Computed values

CdMn15Sb16Sr8 (No. 8) by r2SCAN+rVV10 => magnetic moment per formula unit 5.00 μB
β-B4NiO7 by r2SCAN (remark: the magnetic order is undecided) => magnetic moment per formula unit 0.00 μB
Co3NiCu2 (P4mm) by PBEsol+SOC (remark: another spin order may be lower) => magnetic moment per formula unit 5.45 μB
NiO6V2 (No. 147) by r2SCAN => magnetic moment per formula unit 0.00 μB
Ba2O9Ru3Sr (No. 123) by PBEsol (remark: another spin order may be lower) => magnetic moment per formula unit 4.11 μB
As3BiO6 (No. 2) by r2SCAN => magnetic moment per formula unit 0.00 μB
In3O6W (No. 230) by r2SCAN => magnetic moment per formula unit 0.00 μB
CoLiMn2O8Zn2 (No. 36) by r2SCAN+U => magnetic moment per formula unit 0.00 μB
B6Gd (No. 221) by r2SCAN+rVV10 (remark: in its own antiferromagnetic order) => magnetic moment per formula unit 0.00 μB
LiNiZn3 (No. 63) by r2SCAN => magnetic moment per formula unit 0.00 μB
HfCoSi (F-43m) by LDA => magnetic moment per formula unit 0.40 μB
Cs3S4V (No. 62) by r2SCAN+rVV10 => magnetic moment per formula unit 0.00 μB
CoSbTe (Pmn21) by r2SCAN => magnetic moment per formula unit 0.00 μB
AgHgVO4 (C2) by r2SCAN => magnetic moment per formula unit 0.00 μB
Mg6Rh (No. 63) by r2SCAN => magnetic moment per formula unit 0.00 μB
hexagonal InGaO3 (P63/mmc) by r2SCANh => magnetic moment per formula unit 0.00 μB
Ca4Ga3Ge (Pmm2) by r2SCAN => magnetic moment per formula unit 0.00 μB
Zr2Fe5SnB2 (P4/mbm) by r2SCAN => magnetic moment per formula unit 0.00 μB
Ba3MnO9Ta2 (No. 164) by r2SCAN => magnetic moment per formula unit 0.00 μB
CoMn3Ni4 (P4/mmm) by TASK (remark: not the ground state) => magnetic moment per formula unit 15.35 μB
LiReO3 (R3c) by PBE => magnetic moment per formula unit 0.00 μB
H6LaLiRb2 (No. 225) by HSE06 => magnetic moment per formula unit 0.00 μB
VSb2Se7 (C2/m) by r2SCAN+rVV10 (remark: the magnetic order is undecided) => magnetic moment per formula unit 1.99 μB
Co3Sc2V (No. 194) by r2SCAN => magnetic moment per formula unit 0.00 μB